First-principles data

We ran PET-OMAD-S (machine-learned potential) on Li8GeO6 (P63cm) and found that its cell volume is 277.8 Å³ and its number of atoms in the cell is 30.